Computed values

FeLi3N2 (Ibam) by r2SCAN meta-GGA -> bulk-to-shear modulus ratio 1.24, longitudinal sound velocity v_L 7.84 km s⁻¹, sound velocity v_T (shear mode) 4.89 km s⁻¹, average sound velocity 5.39 km s⁻¹, Debye temperature T_D 766 K, κ_ph,min 2.2 W/m-K
Heusler CrRu2Ge by r2SCAN meta-GGA -> bulk-to-shear modulus ratio 1.70, longitudinal sound velocity v_L 6.63 km s⁻¹, sound velocity v_T (shear mode) 3.81 km s⁻¹, average sound velocity 4.23 km s⁻¹, Debye temperature T_D 532 K, κ_ph,min 1.4 W/m-K
C24H16Cl2CuN2O4 (P-1) by r²SCAN+rVV10 -> bulk-to-shear modulus ratio 2.45, longitudinal sound velocity v_L 4.07 km s⁻¹, sound velocity v_T (shear mode) 2.09 km s⁻¹, average sound velocity 2.35 km s⁻¹, Debye temperature T_D 318 K, κ_ph,min 0.95 W/m-K
La4AsP2Te (P2/m) by r²SCAN+rVV10 (remark: metallic, and in good metals electrons carry most of the heat) -> bulk-to-shear modulus ratio 1.71, longitudinal sound velocity v_L 4.74 km s⁻¹, sound velocity v_T (shear mode) 2.72 km s⁻¹, average sound velocity 3.02 km s⁻¹, Debye temperature T_D 291 K, κ_ph,min 0.59 W/m-K
AgAu6Sn (P-6m2) by r2SCAN meta-GGA (remark: metallic, and in good metals electrons carry most of the heat) -> bulk-to-shear modulus ratio 6.90, longitudinal sound velocity v_L 3.08 km s⁻¹, sound velocity v_T (shear mode) 1.07 km s⁻¹, average sound velocity 1.22 km s⁻¹, Debye temperature T_D 138 K, κ_ph,min 0.42 W/m-K
NiCoAs (Amm2) by r2SCAN meta-GGA (remark: metallic, and in good metals electrons carry most of the heat) -> bulk-to-shear modulus ratio 3.00, longitudinal sound velocity v_L 5.07 km s⁻¹, sound velocity v_T (shear mode) 2.44 km s⁻¹, average sound velocity 2.74 km s⁻¹, Debye temperature T_D 355 K, κ_ph,min 1.0 W/m-K
Zn2Si2As3P (C2) by r2SCAN meta-GGA -> bulk-to-shear modulus ratio 1.58, longitudinal sound velocity v_L 5.81 km s⁻¹, sound velocity v_T (shear mode) 3.41 km s⁻¹, average sound velocity 3.78 km s⁻¹, Debye temperature T_D 409 K, κ_ph,min 0.93 W/m-K
TaPdB (Cmcm) by r2SCAN meta-GGA (remark: metallic, and in good metals electrons carry most of the heat) -> bulk-to-shear modulus ratio 1.95, longitudinal sound velocity v_L 5.71 km s⁻¹, sound velocity v_T (shear mode) 3.15 km s⁻¹, average sound velocity 3.51 km s⁻¹, Debye temperature T_D 452 K, κ_ph,min 1.2 W/m-K